First-principles data

YSb5O12 in R-3m
functional: DFT (r2SCAN)
electron DOS effective mass: 4.1 m_0
effective density of states at the conduction band edge at 300 K: 2.1e+20 cm⁻³
energy separation to the next conduction band: 1.01 eV
valence-band hole effective mass: 1.9 m_0
density-of-states mass m_d* for holes: 6.4 m_0
effective valence band density of states (300 K): 4.1e+20 cm⁻³

Ba₃As₁₄ in P2₁/c, monoclinic
functional: r2SCAN+rVV10
electron DOS effective mass: 2.7 m_0
effective density of states at the conduction band edge at 300 K: 1.1e+20 cm⁻³
energy separation to the next conduction band: 0.00 eV
valence-band hole effective mass: 1.3 m_0
density-of-states mass m_d* for holes: 3.0 m_0
effective valence band density of states (300 K): 1.3e+20 cm⁻³

β-Na₂S₂
functional: DFT (r2SCAN)
electron DOS effective mass: 0.57 m_0
effective density of states at the conduction band edge at 300 K: 1.1e+19 cm⁻³
energy separation to the next conduction band: 1.24 eV
valence-band hole effective mass: 2.2 m_0
density-of-states mass m_d* for holes: 4.5 m_0
effective valence band density of states (300 K): 2.4e+20 cm⁻³

MnCoCa₃O₆ in C2/c, monoclinic
functional: r2SCAN+U
electron DOS effective mass: 4.0 m_0
effective density of states at the conduction band edge at 300 K: 2e+20 cm⁻³
energy of the next same-spin conduction band above the lowest conduction band: 0.00 eV
energy separation to the opposite-spin conduction band minimum: 0.31 eV
valence-band hole effective mass: 3.3 m_0
density-of-states mass m_d* for holes: 2.5 m_0

PuTh₃Ca₄N₈ in R3̄m, rhombohedral
functional: DFT (r2SCAN)
electron DOS effective mass: 8.9 m_0
effective density of states at the conduction band edge at 300 K: 6.7e+20 cm⁻³
energy of the next same-spin conduction band above the lowest conduction band: 0.08 eV
energy separation to the opposite-spin conduction band minimum: 0.25 eV
valence-band hole effective mass: 0.77 m_0
density-of-states mass m_d* for holes: 0.68 m_0

NbYSrBaO₆ in P222, orthorhombic
functional: DFT (r2SCAN)
electron DOS effective mass: 2.3 m_0
effective density of states at the conduction band edge at 300 K: 8.7e+19 cm⁻³
energy separation to the next conduction band: 0.00 eV
valence-band hole effective mass: 2.9 m_0
density-of-states mass m_d* for holes: 3.8 m_0
effective valence band density of states (300 K): 1.8e+20 cm⁻³

KSrYB₂O₆ in P2₁/m, monoclinic
functional: DFT (r2SCAN)
electron DOS effective mass: 0.54 m_0
effective density of states at the conduction band edge at 300 K: 1e+19 cm⁻³
energy separation to the next conduction band: 0.88 eV
valence-band hole effective mass: 1.8 m_0
density-of-states mass m_d* for holes: 2.1 m_0
effective valence band density of states (300 K): 7.6e+19 cm⁻³

Rb₂SeBr₄Cl₂ in I4/mmm, tetragonal
functional: r2SCAN+rVV10
electron DOS effective mass: 1.1 m_0
effective density of states at the conduction band edge at 300 K: 2.8e+19 cm⁻³
energy separation to the next conduction band: 1.15 eV
valence-band hole effective mass: 1.2 m_0
density-of-states mass m_d* for holes: 2.9 m_0
effective valence band density of states (300 K): 1.2e+20 cm⁻³